DFT results

compound	symmetry	theory	result
delafossite silver iron oxide	No. 166	r²SCAN with spin–orbit coupling	MCA constant 0.40 MJ/m³; MAE 0.12 meV per magnetic atom
VScNaCl6	No. 163	r²SCAN with spin–orbit coupling	MCA constant 0.0076 MJ/m³; MAE 0.010 meV per magnetic atom; spin magnetisation 0.16 T
TiCr	P21/m	r²SCAN with spin–orbit coupling	MCA constant 0.074 MJ/m³; MAE 0.014 meV per magnetic atom
Pt4Co5	No. 139	r²SCAN with spin–orbit coupling	MCA constant 7.27 MJ/m³; MAE 1.1 meV per magnetic atom; μ₀H_a 16 T; magnetic hardness parameter √(K/(μ₀M_s²)) 2.63; upper bound on (BH)_max 262 kJ/m³; spin magnetisation 1.15 T
Pt8NiW2	No. 12	r²SCAN with spin–orbit coupling	MCA constant 0.91 MJ/m³; MAE 0.93 meV per magnetic atom; spin magnetisation 0.07 T
MnSrSb2	No. 129	r²SCAN with spin–orbit coupling	MCA constant 0.48 MJ/m³; MAE 0.33 meV per magnetic atom
Pd9V2Hf	No. 139	r²SCAN with spin–orbit coupling	MCA constant 0.14 MJ/m³; MAE 0.077 meV per magnetic atom
Pt6Ni5Ti	No. 65	r²SCAN with spin–orbit coupling	MCA constant 2.37 MJ/m³; MAE 0.48 meV per magnetic atom; μ₀H_a 16 T; magnetic hardness parameter √(K/(μ₀M_s²)) 4.64; upper bound on (BH)_max 28 kJ/m³; spin magnetisation 0.37 T